Compound & Symmetry & Case & Functional & Remark & Result \\
\hline
Ru$_{2}$HfSc$_{2}$La$_{2}$Ba$_{2}$As$_{2}$O$_{8}$ & I4/mmm, tetragonal & - & r2SCAN with the coupling to phonons & - & Sommerfeld coefficient γ in r2SCAN 16.03 mJ/(mol K²) \\
Ba4Ga6O12S & I-43m & - & r2SCAN & - & electron density of states mass 0.42 m_e; effective density of conduction states at 300 K 6.8e+18 per cm³; distance to the next conduction band 1.94 eV; hole mass 40 m_e; hole density of states mass 34 m_e; effective density of valence states at 300 K 4.9e+21 per cm³ \\
Cr2CAs & R-3m & - & r2SCAN & - & mean Bader basin volume (Cr) 9.1 Å³; mean Bader basin volume (C) 10.9 Å³; mean Bader basin volume (As) 19.2 Å³ \\
P$_{2}$Se$_{5}$ & P2$_{1}$/c, monoclinic & - & vdW-DF-cx & - & formation energy 0.02 eV per atom \\
TcBa$_{3}$LiO$_{6}$ & C2/c, monoclinic & - & r2SCAN & - & quadrupole coupling size (Tc) 27.8 MHz; highest NQR line (Tc) 4.60 MHz \\
Zr2TiWN4 & C2/m & -1% biaxial strain in the (100) plane & PBEsol & - & density of states within about 0.2 eV of the Fermi level 0.347 states/eV per atom; energy relative to the unstrained cell 3.025 meV/atom; mean in-plane stress, positive in tension -4.438 GPa \\
Sr16Si7O29(NO3) & P1 & - & r2SCAN0 & - & volume 13.8 Å³ per atom \\
Ge(PO$_4$)F & Pnma & - & r2SCAN & without LO-TO splitting & highest zone-center phonon frequency 1210 cm⁻¹ \\
alpha-PbO2-type MgF$_{2}$ & - & evaluated at temperature T = 600 K & r2SCAN & - & median free path (heat carriers) 7.3 nm; median speed (heat carriers) 3.4 km/s; median lifetime (heat carriers) 2.1 ps \\
SnSc$_{2}$GeO$_{7}$ & Cm, monoclinic & - & MACE-MPA-0 (machine-learned potential) & - & volume 13.8 Å³ per atom \\
C$_{12}$H$_{18}$MoS$_{6}$ & P$\bar{1}$, triclinic & - & r2SCAN+rVV10 shifted to the HSE06 gap & - & refractive index at 589 nm (at 43° from c) 3.54; refractive index at 589 nm (at 8° from a) 2.37; refractive index at 589 nm (at 39° from b) 3.94 \\
Gd$_{4}$Po$_{3}$S$_{4}$ & C2/m, monoclinic & 155Gd Mössbauer spectrum & r2SCAN+rVV10 & - & isomer shift against a source in SmPd3 (Gd) 0.54 mm/s; quadrupole coupling (Gd) 3.01 mm/s; field gradient Vzz (Gd) 6.84 ×10²¹ V/m²; field gradient's asymmetry (Gd) 0.58 \\